* Sc2Re3Os [#194]: r2SCAN meta-GGA density 13.70 g/cm³, energy above competing phases -10 meV/atom, cohesive energy 6.87 eV/atom, states at Fermi level 0.90 per eV per atom
* Rb2ZrSnS4 [#15]: r2SCAN+rVV10 density 4.02 g/cm³, energy above competing phases 2 meV/atom, cohesive energy 4.36 eV/atom
* ZnNi2O4 [#88]: r2SCAN+U density 5.95 g/cm³, energy above competing phases -28 meV/atom
* LaNiSn [Pnma]: r2SCAN meta-GGA density 7.81 g/cm³, cohesive energy 4.60 eV/atom, states at Fermi level 0.68 per eV per atom
* MgAlCH [#186]: r2SCAN meta-GGA density 2.40 g/cm³, cohesive energy 3.97 eV/atom
* Cu7Mn2O8 [#2]: r2SCAN meta-GGA density 5.24 g/cm³, cohesive energy 4.32 eV/atom
* Ti3NbN4 [#65]: DFT (PBEsol) density 6.317 g/cm³, mean distance to the nearest neighbour 2.106 Å, lattice constant a 6.036 Å, lattice constant b 8.495 Å, lattice constant c 2.999 Å, mean distance from the Ti site to its 6 nearest neighbours 2.114 Å
* cesium tetrafluoroaluminate [#88]: r2SCAN meta-GGA density 3.29 g/cm³, energy above competing phases 75 meV/atom, cohesive energy 4.88 eV/atom